Ba6Ir2In (Immm)
functional: r²SCAN
number of 5p electrons per barium atom in filled states: 6.0
occupied Ba 5p band centre relative to E_F: -14.06 eV
number of 5d electrons per iridium atom in filled states: 8.7
occupied Ir 5d band centre relative to E_F: -1.85 eV
number of 5s electrons per indium atom in filled states: 1.7
occupied In 5s band centre relative to E_F: -4.87 eV

Mn3Co (Immm)
functional: r²SCAN
ρ_calc: 6.753 g cm⁻³
average nearest-neighbor distance: 2.480 Å
unit cell dimension a: 2.989 Å
length of lattice vector b: 4.266 Å
unit-cell edge length c: 8.628 Å
mean distance d_avg of the 8 nearest atoms from the Mn site: 2.661 Å

film of Ag (001) on WO2 (100) (tugarinovite type)
functional: r²SCAN+rVV10
work of interfacial separation per unit area: 1.19 J m-2
W_ad (capped at 2γ_metal): 1.19 J m-2
wetting angle: 94 degrees
interlayer distance at the interface: 2.07 Å

KMn2O4 (P-1)
functional: r²SCAN with spin–orbit coupling
MAE per unit volume: 0.80 MJ/m³
anisotropy energy E_ani: 0.23 meV per magnetic atom

CaPd2Al2 (I4/mmm)
functional: r²SCAN
spectral width of the hyperbolic regime: 0.00 eV
mean interband ε″ (800–2500 nm): 31

La(SH)S (P21/m)
functional: HSE06
computed minimum direct band gap: 3.42 eV
computed band gap with SOC: 3.40 eV

PbS (100) (Fm-3m) on a TlBiS2 (10-14) (R-3m) substrate
functional: r²SCAN+rVV10 with HSE06 band edges
ΔE_v (PbS relative to TlBiS2): 0.0509 eV
ΔE_c (PbS relative to TlBiS2): 0.0976 eV

Ba3Ag4Ga4 (Immm)
functional: r²SCAN
number of 4p electrons per gallium atom in filled states: 2.5
occupied Ga 4p band centre relative to E_F: -1.90 eV

stannite AZTS, p-type carriers
functional: r²SCAN with spin–orbit coupling
remark: The undoped crystal's own electrons and holes change the coefficient by 10 μV/K or more up to 10¹⁸ per cm³ at 600 K and up to 10¹⁹ at 900 K, and the second set's often at heavier doping and lower temperature too. Those values, of which some even have their sign reversed, hang on the gap, and on giving electrons and holes the same relaxation time. r2SCAN usually makes a gap too narrow. HSE06 gives these bands a gap of 1.34 eV
Seebeck coefficient α for a doping density of 1e+18/cm³ at 600 K: 655 μV K⁻¹
Seebeck coefficient α for a doping density of 1e+19/cm³ at 600 K: 481 μV K⁻¹
Seebeck coefficient α for a doping density of 1e+20/cm³ at 600 K: 288 μV K⁻¹
Seebeck coefficient α for a doping density of 1e+21/cm³ at 600 K: 131 μV K⁻¹

ZrTiSbP (P-6m2)
functional: r²SCAN
unscreened plasma frequency: 2.19 eV
root mean square (RMS) electron velocity on the Fermi surface: 3.40 ×10⁵ m/s
bulk resistivity × electron mean free path: 38.1 ×10⁻¹⁶ Ω m²
min. plasma freq.: 1.93 eV
ω_p,max: 2.31 eV
figure of merit ρλ along the optimal transport axis: 33.5 ×10⁻¹⁶ Ω m²

Ba2Mg2PbGe (Imma)
functional: optB88-vdW
ΔE_f: -0.63 eV atom⁻¹

a-Zr0.43Ti0.29Hf0.15Al0.13Ox
functional: r²SCAN+rVV10
remark: a learned potential made the glass
volumetric mass density: 5.516 g cm⁻³
Young's modulus: 144.275 GPa
average cation coordination number: 6.045
average bond length: 2.047 Å
energy of formation ΔE_f: -3.519 eV atom⁻¹

RbLaMo2O8 (P4/nnc)
functional: r²SCAN
static dielectric constant ε_0: 9.9

BaCu13 (Fm-3c)
functional: r²SCAN
number of 5p electrons per barium atom in filled states: 6.0
occupied Ba 5p band centre relative to E_F: -13.18 eV
number of 3d electrons per copper atom in filled states: 9.8
occupied Cu 3d band centre relative to E_F: -3.01 eV

Au3SbS3 (R3c), temperature: 600, bands: hse06, carriers: electrons, doping: 19
functional: phonons at Γ and the response to a field (r²SCAN+rVV10)
DC dielectric constant specified in the AMSET settings: 14.3
effective polar optical phonon energy: 18 meV

La4SiO2 (Cmcm)
functional: r²SCAN
elastic modulus c11: 130 GPa
elastic modulus c12: 52.4 GPa
elastic modulus c13: 55.4 GPa
elastic modulus c22: 124 GPa
elastic modulus c23: 61.8 GPa
elastic modulus c33: 134 GPa

bismuth oxytelluride (I4/mmm), conduction electrons
functional: r²SCAN with spin–orbit coupling
remark: The undoped crystal's own electrons and holes change the coefficient by 10 μV/K or more up to 10¹⁹ per cm³ at 300 K, up to 10²⁰ at 600 K and up to 10²⁰ at 900 K, and the second set's often at heavier doping and lower temperature too. Those values, of which some even have their sign reversed, hang on the overlap, and on giving electrons and holes the same relaxation time. r2SCAN can close a real gap. HSE06 gives these bands a gap of 0.05 eV
Seebeck coefficient α for a doping density of 1e+18/cm³ at 900 K: -15 μV K⁻¹
Seebeck coefficient α for a doping density of 1e+19/cm³ at 900 K: -19 μV K⁻¹
Seebeck coefficient α for a doping density of 1e+20/cm³ at 900 K: -55 μV K⁻¹
Seebeck coefficient α for a doping density of 1e+21/cm³ at 900 K: -61 μV K⁻¹

amorphous hafnium-oxygen (33.3 at.% Hf and 66.7 at.% O), ruthenium on the hafnium site, averaged over sites
functional: HSE06
remark: this method missed its lab check; a learned potential made the glass
vertical charge transition level above the VBM, charge +1 to 0: 2.75 eV
vertical (Franck–Condon) +1 → 0 transition level below the CBM: 2.86 eV
vertical charge transition level above the VBM, charge 0 to +1: 0.94 eV
vertical (Franck–Condon) 0 → +1 transition level below the CBM: 4.68 eV

Ni3Sb on Si(111)
functional: r²SCAN with HSE06 band edges
remark: this method failed its lab check
n-type Schottky barrier: 0.61 eV
p-type Schottky barrier: 0.51 eV

platinum(IV) sulfide (R-3m), oxygen on the sulfur site, under the most favorable growth conditions for the defect
functional: r²SCAN+rVV10 with HSE06 band edges
formation energy with the Fermi level at midgap: 1.25 eV

LuCdSn (I4/mmm)
functional: r²SCAN
mean interband ε″ (800–2500 nm): 27

h-boron nitride (P6_3/mmc), interstitial hydrogen atom
functional: r²SCAN
(+1/-1) transition level above the valence band: 2.46 eV

Mg5Pd2Zn5 (Immm)
functional: r²SCAN
ratio of absorption cross-section to particle volume for a small sphere suspended in water at wavelengths of 400 to 700 nm: 14 μm²/μm³
ratio of absorption cross-section to particle volume for a small sphere suspended in water at wavelengths of 700 to 1350 nm: 3.5 μm²/μm³

Ti2Ni (I4/mmm)
functional: LDA
electronic DOS in a window of about ±0.2 eV centered on the Fermi energy: 0.734 states/eV per atom
average Fermi velocity: 3.501 10⁵ m/s

Ba2CaSeO6 (Fm-3m)
functional: HSE06
computed E_g: 4.26 eV

Ag2GaAlSe4 (I-4)
functional: HSE06
computed minimum direct band gap: 1.84 eV
ρ_calc: 5.23 g cm⁻³
energy relative to competing phases: 1 meV atom⁻¹

BaAg2SiSe2Te2 (Fmm2), +3% strain applied along the [001] axis
functional: GGA-PBEsol
average volume per atom: 28.3 Å^3/atom

Hf2ZrCN2 (I4mm)
functional: vdW-DF-cx
average volume per atom: 11.9 Å^3/atom

lepidocrocite (FeO2H) (Cmcm)
functional: r²SCAN+U with the gap of HSE06, with independent particles
imaginary refractive index k of the film at 248 nm: 0.95
index of refraction of the film at 248 nm: 2.50

barium manganese niobate (P-3m1), calculated at 600 K
functional: r²SCAN+U
ω at 50% κ_ph accumulation (100 nm grains): 81 cm-1
ω at 90% κ_ph accumulation (100 nm grains): 309 cm-1

Sr2Mg5Ga3 (Cmc2_1)
functional: r²SCAN
average Bader volume per Sr atom: 20.9 Å3
average Bader volume per Mg atom: 11.8 Å3
average Bader volume per Ga atom: 48.1 Å3

ZrFeRhGa (F-43m)
functional: r²SCAN
average volume per atom: 15.1 Å^3/atom